Computed values

* Ga5Al3TeSe7 (P3m1), -0.75% biaxial strain in the (0001) plane: HSE06+D3 unit-cell parameter a 3.764 Å, lattice parameter c 33.34 Å, mass density 4.505 g/cm^3, mean nearest-neighbour distance 2.462 Å, shortest bond length from Te to its first coordination sphere 2.588 Å, longest Te bond length in the first coordination shell 2.588 Å
* skutterudite CoAs3 (Im-3): DFT-PBE unit-cell parameter a 8.270 Å [experiment: a = 8.206 Å (skutterudite, 298 K)]
* intermetallic CrCo$_{2}$Ga (I4/mmm): DFT (r2SCAN) unit-cell parameter a 4.014 Å, lattice parameter c 5.667 Å, mean nearest-neighbour distance 2.457 Å, average distance from Ga to its 8 nearest neighbors 2.457 Å
* clathrate-I Ba$_{4}$Au$_{3}$Ge$_{20}$: optB86b-vdW unit-cell parameter a 10.875 Å [experiment: a = 10.797 Å (clathrate type I, 298 K)]
* Al1 Ga2 P2 Sb1 (P3m1): DFT (r2SCAN) unit-cell parameter a 4.019 Å, lattice parameter c 9.864 Å, mass density 4.214 g/cm^3, mean nearest-neighbour distance 2.407 Å, shortest bond length from Ga to its first coordination sphere 2.359 Å, longest Ga bond length in the first coordination shell 2.642 Å
* intermetallic Sc$_{3}$CoIn (P6$_{3}$/mmc), -2.4% uniaxial strain parallel to [1$\bar{1}$00]: DFT (r2SCAN) unit-cell parameter a 6.791 Å, lattice parameter c 5.123 Å, mass density 4.929 g/cm^3, mean nearest-neighbour distance 2.594 Å, shortest bond length from Co to its first coordination sphere 2.428 Å, longest Co bond length in the first coordination shell 2.561 Å
* Cu3 P1 Se4 (I$\bar{4}$2m), Sn-for-P substitution, 1 out of 5: DFT (r2SCAN) unit-cell parameter a 5.519 Å, lattice parameter c 10.94 Å, average bond length at the dopant site (4 nearest neighbors) 2.556 Å, ΔV/V (per-atom volumes) 1.873 %
* CuMoFe2Pt4 (P4/mmm): DFT-PBEsol unit-cell parameter a 2.718 Å, lattice parameter c 14.90 Å, mass density 15.86 g/cm^3, mean nearest-neighbour distance 2.649 Å, shortest bond length from Mo to its first coordination sphere 2.718 Å, longest Mo bond length in the first coordination shell 2.758 Å
* AgAlS2 (P3m1), Nb substituting for Ag, 1 in 9: DFT (r2SCAN) unit-cell parameter a 3.514 Å, lattice parameter c 6.910 Å, average bond length at the dopant site (4 nearest neighbors) 2.593 Å, ΔV/V (per-atom volumes) 0.655 %
* Co2 Fe2 Ga2 Ir1 Ni1 (P$\bar{4}$m2), Cu-for-Ni substitution, 1 out of 4: DFT-PBEsol unit-cell parameter a 3.999 Å, lattice parameter c 5.966 Å, average bond length at the dopant site (12 nearest neighbors) 2.595 Å, ΔV/V (per-atom volumes) 0.499 %
* intermetallic PdPt$_{2}$Bi$_{2}$ (R$\bar{3}$m): DFT (r2SCAN) unit-cell parameter a 4.199 Å, lattice parameter c 21.00 Å, mass density 14.21 g/cm^3, mean nearest-neighbour distance 2.758 Å, shortest bond length from Bi to its first coordination sphere 2.737 Å, longest Bi bond length in the first coordination shell 2.888 Å
* Ag2SnSiTe4 (P1), +3% uniaxial strain along [010]: DFT-PBEsol unit-cell parameter a 6.878 Å, unit-cell parameter b 7.244 Å, lattice parameter c 9.697 Å, mass density 6.018 g/cm^3, mean nearest-neighbour distance 2.628 Å, shortest bond length from Te to its first coordination sphere 2.479 Å